crystal  space group  functional  result
Mn₂MoO₅  #141  r2SCAN+U  volume of the unit cell (32 atoms) 454.1 Å³
Ni2PdSi2  P4/mbm  LDA  unit cell volume (Z = 2) 116.1 Å³
ZrSi₃O₈  #65  LDA  conventional cell volume (24 atoms) 212.0 Å³
ilmenite LiNbO₃  -  vdW-DF3-opt1  conventional cell volume (hexagonal axes) 329.5 Å³; number of formula units Z 6
ordered Ba₀.₅Sr₀.₅O  #187  PET-MAD-S 1.6 (machine-learned potential)  unit cell volume (4 atoms) 74.88 Å³
Cd₃In₂Si₂P₄S₄  #81  r2SCAN  cell volume V (15 atoms) 352.8 Å³
ScTiTaO₆  #102  MACE-MPA-0+D3(BJ) (machine-learned potential)  unit cell volume (Z = 2) 206.9 Å³
CsLi₂Br₃  #115  LAK  cell volume V (Z = 1) 179.0 Å³
GeTaS4  I-42m  r2SCAN+rVV10  conventional cell volume 292.0 Å³; number of formula units Z 2
Mn3ZnC  Pm-3m  PBEsol  cell volume 54.18 Å³; number of formula units Z 1
Na₂CdCl₄  #55  r2SCAN+rVV10  unit-cell volume 321.7 Å³; number of atoms in the cell 14; volume per atom 22.98 Å³
TaPbS2  P63/mmc  PBE  unit cell volume (Z = 2) 178.5 Å³
La2Sc3LuO9  P3m1  SevenNet-0 (machine-learned potential)  volume of the conventional unit cell 197.6 Å³; number of formula units Z 1
NaBaTiBiO₆  #216  PBE  unit cell volume 560.2 Å³; number of atoms in the cell 40; volume per atom 14.00 Å³
IrCo₃Si₄  #146  r2SCAN  volume of the conventional unit cell (hexagonal axes) 271.2 Å³; number of atoms in the cell 24
Ti₃AuC  #11  r2SCAN  cell volume V 146.8 Å³; number of atoms in the cell 10